r²SCAN gives NbRh5 (space group Cmmm) an atomic volume of 14.3 Å^3/atom.
r²SCAN predicts that a neutral boron-site vacancy in Ba2MgB6O12 (space group R-3) (at the B-rich extreme) has a formation energy of the unrelaxed defect of 10.87 eV and a total moment difference (final − initial) of 1 Bohr magnetons.
r2SCAN+rVV10 shifted to the HSE06 gap predicts that C10H12N2 (space group Cc) has a real part of the refractive index at 589 nm with the electric field 24° off the a axis of 1.72, a nb(589 nm) of 1.82 and a n at 589 nm along the indicatrix axis 19° from the crystallographic c axis of 1.92.
r2SCAN+rVV10 predicts that La6NiAs2 (space group P-62m) has a plasma frequency of 1.55 eV, a root-mean-square Fermi velocity of 1.63 ×10⁵ m/s, a product of resistivity and mean free path of 36.1 ×10⁻¹⁶ Ω m², a minimum unscreened plasma frequency of 1.49 eV, a maximum plasma frequency of 1.66 eV and a ρλ product along the best axis of 30.7 ×10⁻¹⁶ Ω m².
r²SCAN predicts that SbP4O12 (space group C2/c) has a Sb 5s orbital occupancy per atom of 1.4, a Sb 5s-band center vs. VBM (occupied states) of -7.12 eV, a Sb 5p orbital occupancy per atom of 1.2, a Sb 5p-band center vs. VBM (occupied states) of -6.89 eV, a P 3p orbital occupancy per atom of 1.0 and a P 3p-band center vs. VBM (occupied states) of -6.84 eV.
HSE06+SOC predicts that hole carriers in In2SnTe (space group I-42d) has a maximum power factor per unit relaxation time (PF/τ) for Seebeck magnitudes ≥ 100 μV/K at 300 K of 5.0 ×10¹⁰ W/(m K² s) and a maximum power factor per unit relaxation time (PF/τ) for Seebeck magnitudes ≥ 100 μV/K at 600 K of 17 ×10¹⁰ W/(m K² s).
r²SCAN predicts that Ba2AgUO6 (space group C2/m) has a ΔHf of -2.71 eV/atom.
optB88-vdW gives GeSiO4 (space group I4_1md) (biaxial ε∥ = +1.5%, (001) plane) a computed E_gap of 3.17 eV.